Simulation summary

Compound & Space group & Method & Result \\
\hline
tetragonal Sr2ScPt3As4 & No. 115 & r2SCAN & number of electrons in occupied 3d states per Sc atom 1.9; occupied Sc 3d band center relative to the Fermi level -2.24 eV; number of electrons in occupied 5d states per Pt atom 9.0; occupied Pt 5d band center relative to the Fermi level -3.62 eV; number of electrons in occupied 4s states per As atom 1.7; occupied As 4s band center relative to the Fermi level -11.52 eV \\
trigonal AgCrSnCl6 & No. 149 & r2SCAN+U+rVV10 & number of electrons in occupied 4d states per Ag atom 9.9; occupied Ag 4d band center relative to the valence band maximum -1.82 eV; number of electrons in occupied 3d states per Cr atom 4.4; occupied Cr 3d band center relative to the valence band maximum -3.26 eV; number of electrons in occupied 5s states per Sn atom 1.9; occupied Sn 5s band center relative to the valence band maximum -5.10 eV \\
Ce4Mo4Al7C3 & P-1 & r2SCAN & number of electrons in occupied 3p states per Al atom 2.1; occupied Al 3p band center relative to the Fermi level -2.78 eV; number of electrons in occupied 2p states per C atom 3.0; occupied C 2p band center relative to the Fermi level -4.27 eV \\
rhombohedral Sc4Rh2Ga & No. 166 & r2SCAN & number of electrons in occupied 3d states per Sc atom 1.8; occupied Sc 3d band center relative to the Fermi level -1.97 eV; number of electrons in occupied 4d states per Rh atom 8.4; occupied Rh 4d band center relative to the Fermi level -2.80 eV; number of electrons in occupied 4s states per Ga atom 1.3; occupied Ga 4s band center relative to the Fermi level -6.64 eV \\
orthorhombic CsAgBr2 & No. 63 & r2SCAN+rVV10 & number of electrons in occupied 5p states per Cs atom 6.0; occupied Cs 5p band center relative to the valence band maximum -7.82 eV; number of electrons in occupied 4d states per Ag atom 9.9; occupied Ag 4d band center relative to the valence band maximum -2.39 eV; number of electrons in occupied 4p states per Br atom 5.7; occupied Br 4p band center relative to the valence band maximum -2.31 eV \\
triclinic Rb4PbO4 & No. 2 & r2SCAN & number of electrons in occupied 4p states per Rb atom 6.0; occupied Rb 4p band center relative to the valence band maximum -9.73 eV; number of electrons in occupied 6s states per Pb atom 1.2; occupied Pb 6s band center relative to the valence band maximum -6.90 eV; number of electrons in occupied 6p states per Pb atom 1.1; occupied Pb 6p band center relative to the valence band maximum -1.82 eV \\
CsAgTiTe3 & P21/m & r2SCAN+rVV10 & number of electrons in occupied 5p states per Cs atom 6.0; occupied Cs 5p band center relative to the valence band maximum -9.27 eV; number of electrons in occupied 4d states per Ag atom 9.9; occupied Ag 4d band center relative to the valence band maximum -4.78 eV; number of electrons in occupied 3d states per Ti atom 2.7; occupied Ti 3d band center relative to the valence band maximum -2.36 eV \\
tetragonal BaGa4Sb2O12 & No. 87 & r2SCAN & number of electrons in occupied 5p states per Ba atom 5.9; occupied Ba 5p band center relative to the valence band maximum -10.60 eV; number of electrons in occupied 4s states per Ga atom 0.5; occupied Ga 4s band center relative to the valence band maximum -5.55 eV; number of electrons in occupied 4p states per Ga atom 0.7; occupied Ga 4p band center relative to the valence band maximum -3.43 eV \\
tetragonal CdCoFeF6 & No. 102 & r2SCAN+U & number of electrons in occupied 2p states per F atom 5.8; occupied F 2p band center relative to the valence band maximum -5.18 eV \\
orthorhombic Ti2Co3Pt3 & No. 47 & r2SCAN & number of electrons in occupied 3d states per Ti atom 2.9; occupied Ti 3d band center relative to the Fermi level -2.82 eV; number of electrons in occupied 3d states per Co atom 7.8; occupied Co 3d band center relative to the Fermi level -2.16 eV; number of electrons in occupied 5d states per Pt atom 8.9; occupied Pt 5d band center relative to the Fermi level -4.23 eV \\
defect chalcopyrite CdAl2S4 & I-4 & r2SCAN & number of electrons in occupied 4d states per Cd atom 10; occupied Cd 4d band center relative to the valence band maximum -7.26 eV; number of electrons in occupied 3p states per Al atom 1.6; number of electrons in occupied 3p states per S atom 4.9; occupied S 3p band center relative to the valence band maximum -1.81 eV \\
TlAgAcBr5 & C2/c & r2SCAN+rVV10 & number of electrons in occupied 6s states per Tl atom 2.0; occupied Tl 6s band center relative to the valence band maximum -3.54 eV; number of electrons in occupied 6p states per Tl atom 0.8; number of electrons in occupied 4d states per Ag atom 9.9; occupied Ag 4d band center relative to the valence band maximum -1.99 eV; number of electrons in occupied 6d states per Ac atom 1.6 \\
tetragonal SrRu2Ge2B & No. 123 & r2SCAN & number of electrons in occupied 4d states per Ru atom 7.4; occupied Ru 4d band center relative to the Fermi level -3.34 eV; number of electrons in occupied 4s states per Ge atom 1.4; occupied Ge 4s band center relative to the Fermi level -9.51 eV; number of electrons in occupied 4p states per Ge atom 2.9; occupied Ge 4p band center relative to the Fermi level -3.70 eV \\
monoclinic Bi2Cu(SeO3)4 & No. 14 & r2SCAN+U & number of electrons in occupied 4p states per Se atom 2.1; occupied Se 4p band center relative to the valence band maximum -4.88 eV; number of electrons in occupied 2p states per O atom 4.9; occupied O 2p band center relative to the valence band maximum -2.85 eV \\
monoclinic Zr2CuGa3 & No. 8 & r2SCAN & number of electrons in occupied 4d states per Zr atom 3.1; occupied Zr 4d band center relative to the Fermi level -1.99 eV; number of electrons in occupied 3d states per Cu atom 9.6; occupied Cu 3d band center relative to the Fermi level -3.55 eV; number of electrons in occupied 4s states per Ga atom 1.0; occupied Ga 4s band center relative to the Fermi level -7.19 eV \\
HfCo & Immm & r2SCAN & number of electrons in occupied 5d states per Hf atom 3.1; occupied Hf 5d band center relative to the Fermi level -2.33 eV; number of electrons in occupied 3d states per Co atom 7.9; occupied Co 3d band center relative to the Fermi level -1.92 eV \\
rhombohedral Ca4CdSe5 & No. 166 & r2SCAN+rVV10 & number of electrons in occupied 4d states per Cd atom 10; occupied Cd 4d band center relative to the valence band maximum -7.76 eV; number of electrons in occupied 4p states per Se atom 5.4; occupied Se 4p band center relative to the valence band maximum -1.62 eV \\
monoclinic Cs3UPu2Se6 & No. 12 & r2SCAN+rVV10 & number of electrons in occupied 5p states per Cs atom 6.0; occupied Cs 5p band center relative to the valence band maximum -9.84 eV; number of electrons in occupied 6d states per U atom 2.0; number of electrons in occupied 5f states per U atom 3.1; occupied U 5f band center relative to the valence band maximum -0.33 eV; number of electrons in occupied 6d states per Pu atom 1.9 \\
FeNiRh2Pt & P21/m & r2SCAN & number of electrons in occupied 3d states per Fe atom 6.5; occupied Fe 3d band center relative to the Fermi level -3.64 eV; number of electrons in occupied 3d states per Ni atom 8.7; occupied Ni 3d band center relative to the Fermi level -2.15 eV; number of electrons in occupied 4d states per Rh atom 8.3; occupied Rh 4d band center relative to the Fermi level -2.84 eV \\
orthorhombic PdRhTe3 & No. 36 & r2SCAN & number of electrons in occupied 4d states per Pd atom 9.3; occupied Pd 4d band center relative to the Fermi level -3.26 eV; number of electrons in occupied 4d states per Rh atom 8.3; occupied Rh 4d band center relative to the Fermi level -3.09 eV; number of electrons in occupied 5s states per Te atom 1.8; occupied Te 5s band center relative to the Fermi level -12.16 eV \\
tetragonal AgBiF4 & No. 109 & r2SCAN & number of electrons in occupied 4d states per Ag atom 10; occupied Ag 4d band center relative to the valence band maximum -0.79 eV; number of electrons in occupied 6s states per Bi atom 1.9; occupied Bi 6s band center relative to the valence band maximum -8.31 eV; number of electrons in occupied 6p states per Bi atom 1.0; occupied Bi 6p band center relative to the valence band maximum -5.17 eV \\
orthorhombic La2Sc2O5 & No. 74 & r2SCAN & number of electrons in occupied 2p states per O atom 4.9; occupied O 2p band center relative to the Fermi level -5.60 eV \\
rhombohedral ScZrB24 & No. 166 & r2SCAN & number of electrons in occupied 3d states per Sc atom 1.6; occupied Sc 3d band center relative to the Fermi level -3.66 eV; number of electrons in occupied 4d states per Zr atom 2.6; occupied Zr 4d band center relative to the Fermi level -4.06 eV; number of electrons in occupied 2p states per B atom 2.4; occupied B 2p band center relative to the Fermi level -5.54 eV \\
orthorhombic Ca3Rh2Pt2Ge4 & No. 71 & r2SCAN & number of electrons in occupied 4p states per Ge atom 3.1; occupied Ge 4p band center relative to the Fermi level -3.31 eV \\
TmRh4Ge2 & Pnma & r2SCAN & number of electrons in occupied 4p states per Ge atom 2.7; occupied Ge 4p band center relative to the Fermi level -4.31 eV \\
tetragonal Eu2CoAl4Ge2 & No. 139 & r2SCAN & number of electrons in occupied 5d states per Eu atom 1.8; occupied Eu 5d band center relative to the Fermi level -2.94 eV; number of electrons in occupied 4f states per Eu atom 6.8; occupied Eu 4f band center relative to the Fermi level -0.41 eV; number of electrons in occupied 3d states per Co atom 8.1; occupied Co 3d band center relative to the Fermi level -1.59 eV \\
monoclinic BaAu2As2 & No. 11 & r2SCAN & number of electrons in occupied 4p states per As atom 4.0; occupied As 4p band center relative to the Fermi level -3.32 eV \\
hexagonal CrV3S6 & No. 182 & r2SCAN & number of electrons in occupied 3d states per Cr atom 4.8; occupied Cr 3d band center relative to the Fermi level -3.10 eV; number of electrons in occupied 3d states per V atom 3.9; occupied V 3d band center relative to the Fermi level -2.55 eV; number of electrons in occupied 3p states per S atom 4.5; occupied S 3p band center relative to the Fermi level -4.18 eV \\
monoclinic Tl3TmY2S6 & No. 12 & r2SCAN+rVV10 & number of electrons in occupied 6s states per Tl atom 1.9; occupied Tl 6s band center relative to the valence band maximum -4.62 eV; number of electrons in occupied 6p states per Tl atom 0.9; number of electrons in occupied 5d states per Tm atom 1.8; number of electrons in occupied 4d states per Y atom 1.7; number of electrons in occupied 3p states per S atom 4.7 \\
rhombohedral NiFe(BO3)2 & No. 148 & r2SCAN+U & number of electrons in occupied 2p states per O atom 5.0; occupied O 2p band center relative to the Fermi level -3.60 eV \\
Rh4Zn2InGa & P4/mmm & r2SCAN & number of electrons in occupied 4d states per Rh atom 8.6; occupied Rh 4d band center relative to the Fermi level -2.24 eV; number of electrons in occupied 3d states per Zn atom 10; occupied Zn 3d band center relative to the Fermi level -7.05 eV; number of electrons in occupied 5s states per In atom 1.1; occupied In 5s band center relative to the Fermi level -6.63 eV \\
rhombohedral Sc4Pd2Ga & No. 166 & r2SCAN & number of electrons in occupied 3d states per Sc atom 1.8; occupied Sc 3d band center relative to the Fermi level -1.94 eV; number of electrons in occupied 4d states per Pd atom 9.2; occupied Pd 4d band center relative to the Fermi level -3.88 eV; number of electrons in occupied 4s states per Ga atom 1.3; occupied Ga 4s band center relative to the Fermi level -6.48 eV \\